DFT results

With DFT (PBEsol), we obtain for Hf3Ga3Al2 [Pmmm] a volume of the conventional unit cell (Z = 1) of 138.8 Å³. Calculations on FrLa2F7 [Cmmm] with r2SCAN meta-GGA yield a volume of the conventional unit cell of 429.0 Å³ and a number of formula units Z of 2. Calculations on Cd5Se4S [P3m1] with r²SCAN+rVV10 yield a volume of the conventional unit cell of 554.2 Å³ and a number of formula units Z of 2. With r2SCAN meta-GGA, we obtain for CsRbReO4 [I-4] a volume of the conventional unit cell of 409.2 Å³ and a number of atoms in the cell of 14. With r2SCAN meta-GGA, we obtain for GdZr7O15F [Cm] a volume of the conventional unit cell of 563.5 Å³, a number of atoms in the cell of 48 and a volume per atom of 11.74 Å³. Calculations on PrOs2 [P63/mmc] with r2SCAN meta-GGA yield a volume of the conventional unit cell (12 atoms) of 227.8 Å³ and a volume per atom of 18.98 Å³. Calculations on ThCo2H2 [P6/mmm] with DFT (PBEsol) yield a volume of the conventional unit cell of 53.98 Å³ and a number of formula units Z of 1. With r2SCAN meta-GGA, we obtain for CaCuAs [P-62m] a volume of the conventional unit cell of 169.2 Å³ and a number of formula units Z of 3. Calculations on Ag3Pd [Pm-3m] with r²SCAN+D3(BJ) yield a volume of the conventional unit cell of 64.89 Å³ and a number of atoms in the cell of 4. With r2SCAN meta-GGA, we obtain for Li3DyP2 [P-3m1] a volume of the conventional unit cell of 96.18 Å³ and a number of formula units Z of 1. With r2SCAN meta-GGA, we obtain for SrCaMgGa [F-43m] a volume of the conventional unit cell of 471.7 Å³ and a number of atoms in the cell of 16. With r²SCAN+D3(BJ)-ATM, we obtain for Li2TeCl6 [P-31m] a volume of the conventional unit cell of 209.7 Å³ and a number of atoms in the cell of 9. Calculations on Ti3WZn2 [P4/mmm] with r²SCAN+SOC yield a volume of the conventional unit cell of 93.73 Å³, a number of formula units Z of 1 and a volume per atom of 15.62 Å³. Calculations on Li7NbO6 [R3] with DFT (PBEsol) yield a volume of the conventional unit cell (hexagonal axes, 42 atoms) of 384.4 Å³. Calculations on LiMnRhO4 [Imma] with r²SCAN+U+rVV10 yield a volume of the conventional unit cell of 285.0 Å³ and a number of formula units Z of 4. Calculations on HfTaNiP [P21/m] with r2SCAN meta-GGA yield a volume of the conventional unit cell (8 atoms) of 120.8 Å³ and a volume per atom of 15.10 Å³.